Calculated properties

RbBrF2 (P63/mmc), -1% biaxial strain parallel to (0001) by HSE06 hybrid DFT => lattice constant a 4.546 Å, lattice constant c 12.36 Å, density 3.053 g/cm³, mean distance to the nearest neighbour 2.185 Å, shortest distance from Br to its first shell of neighbours 1.961 Å, longest distance from Br to its first shell of neighbours 1.961 Å
BaCu2In(11-20) slab (R-3m), 4.5-Å-thick slab by HISS+SOC => work function 3.0 eV
fcc Ag (110)/rhombohedral Ba2PCl (0001) Schottky contact, fit 2 by r²SCAN+rVV10 with HSE06 band edges (remark: this method failed a lab check: a barrier's change between two metals on one substrate) => electron barrier 1.31 eV, hole barrier 0.508 eV
Cu2CdSnTeSe3 (Cm) by r²SCAN+rVV10 => volume 26 Å³ per atom
LiGaV4O8 (I-4) by r²SCAN+U => rms displacement at 298 K (Li, c) 0.095 Å, rms displacement at 298 K (Li, perpendicular to c) 0.096 Å, rms displacement at 298 K (Ga, c) 0.061 Å, rms displacement at 298 K (Ga, perpendicular to c) 0.062 Å, rms displacement at 298 K (V, c) 0.062 Å, rms displacement at 298 K (V, perpendicular to c) 0.062 Å
Sc2RuPt3Si4 (P-4m2) by r2SCAN meta-GGA (remark: metallic, and in good metals electrons carry most of the heat) => bulk over shear modulus 2.97, longitudinal sound speed 5.36 km/s, transverse sound speed 2.58 km/s, mean sound speed 2.90 km/s, Debye temperature 343 K, minimum lattice thermal conductivity 0.92 W/(m K)
Ba6IrPt2Au (R3) by r2SCAN meta-GGA => net magnetic moment 0.0 μB per atom
SrPtCl6 (C2/c) by r²SCAN+rVV10 => energy above hull 0.0 meV/atom, cohesive energy 3.54 eV/atom, density 4.14 g/cm³, formation energy with spin-orbit coupling -1.558 eV/atom
In3Ga4P6As (R3m), -1.5% biaxial strain parallel to (0001) by GFN1-xTB (tight binding) => volume 23 Å³ per atom
WFe14Si (Cmmm) by r2SCAN meta-GGA => site moments (W) -0.53 μB, site moments (Si) -0.10 μB
Sr3MnSi2O8(11-20) slab (P-3m1), outermost layer 2 O, subsurface Sr3MnSi2O4 by r²SCAN+U => surface energy 0.9 J/m²
RaAlInTe4 (I222), +1.2% uniaxial strain along [100] by r2SCAN meta-GGA => energy relative to the unstrained cell 0.819 meV/atom, uniaxial stress, positive in tension 0.566 GPa
La3Pt2AuIn3 (P-62m) by r2SCAN meta-GGA => mean Bader basin volume (La) 22.0 Å³, mean Bader basin volume (Pt) 28.8 Å³, mean Bader basin volume (Au) 26.4 Å³, mean Bader basin volume (In) 23.3 Å³
Sc8Ga2Si (C2/m) by r2SCAN meta-GGA => states at the Fermi level per eV per atom of its element (Sc 3d) 0.76, states at the Fermi level per eV per atom of its element (Ga 4s) 0.009, states at the Fermi level per eV per atom of its element (Ga 4p) 0.14, states at the Fermi level per eV per atom of its element (Si 3p) 0.12
C18H4F4N4S4 (P-1), under 1.5 GPa pressure by DFT-LDA (remark: doubtful) => mean electron effective mass 1.84 electron masses
C19H13Br2N3O2 (C2/c) by r²SCAN+rVV10 => energy above hull 280 meV/atom, cohesive energy 5.22 eV/atom, density 1.81 g/cm³